First-principles data

At the r2SCAN meta-GGA level, BaSrMo2O8 in I-4m2 shows an energy above hull of 50 meV/atom, a cohesive energy of 5.87 eV/atom and a density of 4.19 g/cm³.